| formula | symmetry | system | functional | remark | work function [eV] | observed |
|---|---|---|---|---|---|---|
| ordered Ge₀.₅Si₀.₅C | Ama2 | (100) slab, 13.2 Å film | r2SCAN+SOC | - | 4.78 | - |
| Pd₂Sc₂Ge | C2/c | (100) slab, 8.5 Å film | DFT (PBEsol) | - | 3.27 | - |
| NdRh3C | Pm-3m | (111) surface, ending in NdRh3 over C | r2SCAN meta-GGA | - | 4.01 | - |
| Ti₃Se₄ | P6₃/m | (112̄0) slab | r2SCAN meta-GGA | - | 4.59 | - |
| TlZnCe | P6₃/mmc | (101̄0) slab, top layer ZnTl, then 2 Ce | r2SCAN meta-GGA | - | 4.37 | - |
| Rh₂Sc₃Y₂ | C2/m | (001) slab, top layer half a plane of Sc, then Y | r2SCAN meta-GGA | - | 3.19 | - |
| niobium trisulfide-HP | P2₁/m | (101) slab, top layer S, then half a plane of S and NbS | r2SCAN+rVV10 | - | 5.75 | - |
| Y2Mo3Si4 | P21/c | (001) surface, ending in Mo over Y | r2SCAN meta-GGA | - | 3.48 | - |
| Ti2V2C3 | C2/m | (100) surface, ending in Ti over V | r2SCAN meta-GGA | - | 4.61 | - |
| InRuO₄ | P2/c | (001) slab, 5.2 Å film | DFT (PBEsol) | not the ground state | 5.41 | - |
| RhNi₃Mg₂ | R3̄m | (011̄2) slab, top layer half a plane of Ni, then Mg | r2SCAN meta-GGA | - | 4.12 | - |
| Pd₂BaSb₂ | P4/nmm | (101) slab, top layer half a plane of Ba, then PdSb | r2SCAN meta-GGA | - | 2.93 | - |
| Sr2Bi2Ti2OF2 | I4/mmm | (001) surface, ending in Bi over Ti2O | r2SCAN meta-GGA | - | 4.77 | - |
| InLa₂ | P6̄m2 | (0001) slab, top layer LaIn, then La | r2SCAN meta-GGA | - | 3.38 | - |
| SrNi4P2 | Cmmm | (110) surface, 14.9 Å film | DFT (PBEsol) | - | 4.43 | - |
| HoRhGe2 | Immm | (103) surface | r2SCAN meta-GGA | - | 4.08 | - |
| Ta2BeSi | P21/m | (100) surface | r2SCAN meta-GGA | - | 4.77 | - |
| NiRu | P3m1 | (112̄0) slab, 6.6 Å film | DFT (PBEsol) | - | 4.64 | - |
| Cr2N | P-31m | (0001) surface, ending in half a plane of N over Cr | r2SCAN meta-GGA | - | 5.00 | Cr2N (P-31m): work function 3.45 eV (film, ion-plasma coating, glow-discharge cleaned, contact potential difference) |
| SnZnRhIr | - | film with its surfaces parallel to the (110) planes, about 9 Å thick, with Pt for the outermost Ir | r2SCAN meta-GGA | - | 4.86 | - |
| PdCaBN | P4/nmm | (100) slab, top layer PdCaBN, then PdCaBN | r2SCAN meta-GGA | - | 3.23 | - |
| Ag₂Te₃ | Immm | (001) slab, 9.9 Å film | r2SCAN meta-GGA | doubtful | 5.04 | - |
| Sn₅Li₁₃ | P3̄m1 | (101̄1) slab, top layer half a plane of Sn, then Li, Li, Li, Li, Sn, Li, Li and Sn | r2SCAN meta-GGA | - | 3.10 | - |
| ScPt2In | - | (110) film, about 7 Å thick | optB86b-vdW | doubtful | 4.43 | - |
| Hf₂ScN₃ | P3̄m1 | (101̄2) slab | r2SCAN+rVV10 | - | 2.02 | - |
| Nb₂CuSe₆ | - | sulfur at the selenium position (S_{Se}) (site 2 of 3) in a sheet, 1 in 18 | DFT (PBEsol) | doubtful | 5.06 | - |
| NiMgSc | Cmcm | (021) slab, top layer Sc, then MgNi | r2SCAN meta-GGA | - | 3.41 | - |
| Ba3Bi4O12 | Im-3m | (310) surface, ending in 2 O over Ba2Bi2O2 | r2SCAN meta-GGA | - | 4.78 | - |
| ScMn₂O₆ | P4₂/mnm | (101) slab | r2SCAN meta-GGA | - | 7.14 | - |
| Nb₃Ti₂Hf | C2/m | (311) slab | DFT (PBEsol) | - | 4.49 | - |
| PdNbKTe₃ | P2₁/m | (001) slab, top layer Te, then Te and Nb | r2SCAN+rVV10 | - | 4.76 | - |
| Al₇Au₃Dy | R3̄c | (0001) slab, top layer Dy, then 3 Al | r2SCAN meta-GGA | - | 3.63 | - |